Calculated properties

BaCrLa2O5 (No. 71)
functional: r2SCAN+U
conduction-band density-of-states effective mass: 0.92 m_e
effective density of states at the conduction band edge at 300 K: 2.2e+19 cm⁻³
splitting between the lowest CB and the next like-spin CB: 0.97 eV
hole effective mass mh*: 15 m_e
effective hole mass for density of states calculations: 11 m_e
valence-band effective DOS at 300 K: 9.5e+20 cm⁻³

KNbO3 (P4mm)
functional: HSE06+BSE
ground-state direct-exciton binding energy: 0.489 eV
EX (lowest bright state): 3.402 eV
index of refraction n at a wavelength of 589 nm accounting for electron-hole attraction: 2.387
experimental value: KNbO3 (Amm2): refractive index 2.33 (at 633 nm)

orthorhombic ZnAs(001) with a tetragonal PdSe(100) overlayer
functional: r2SCAN+rVV10
ideal work of separation: 1.41 J/m²
shortest nearest-neighbor distance across the interface: 2.44 Å
dipole-induced potential shift at the interface: 0.65 eV

Ba4HfO6 (No. 167), negative charge carriers (e⁻)
functional: r2SCAN with spin–orbit coupling
thermopower S with 1e+18 carriers/cm³ at 900 K: -765 uV/K
thermopower S with 1e+19 carriers/cm³ at 900 K: -567 uV/K
thermopower S with 1e+20 carriers/cm³ at 900 K: -369 uV/K
thermopower S with 1e+21 carriers/cm³ at 900 K: -174 uV/K

AuBi6O12 (No. 148)
functional: r²SCAN
calculated E_gap with SO coupling: 0.00 eV

LiMoN3V (No. 186)
functional: r²SCAN
remark: the magnetic order is undecided
highest magnetic moment on any atom: 0.25 μ_B
spontaneous magnetization: 0.00 T
Fermi-level spin polarization magnitude: 0.00 %
magnetic energy difference ΔE = E_other − EFM (lowest-energy other order): -2 meV per magnetic atom

SrAl4O7 (C2/c), Na substituting for Sr, 1 in 4
functional: N12
remark: doubtful: it includes the strain energy of another functional's geometry
substitution energy: 4.97 eV

tetragonal molybdenum digermanide, ε_[001] = -1.6%, uniaxial
functional: HSE
average DOS within approximately ±0.2 eV of the Fermi level: 0.059 states/eV per atom
energy relative to the unstrained structure: 4.689 meV/atom
stress along the uniaxial loading direction (positive for tension): -6.486 GPa

Fe2SnTa (No. 225)
functional: r²SCAN
Fermi-level DOS projected onto Fe 3d orbitals (per eV per Fe atom): 0.43
Fermi-level DOS projected onto Ta 5d orbitals (per eV per Ta atom): 0.17
Fermi-level DOS projected onto Sn 5s orbitals (per eV per Sn atom): 0.008
Fermi-level DOS projected onto Sn 5p orbitals (per eV per Sn atom): 0.10

MgCO3·5H2O (P-1)
functional: r2SCAN+rVV10
bulk modulus B0: 44 GPa

C6H24B2CrN2 (C2/c)
functional: HSE
calculated band gap: 4.47 eV

CuGdLaO6Ti (No. 7)
functional: r2SCAN+U
highest magnetic moment on any atom: 6.85 μ_B
spontaneous magnetization: 0.00 T
magnetic energy difference ΔE = E_other − EFM (lowest-energy other order): -58 meV per magnetic atom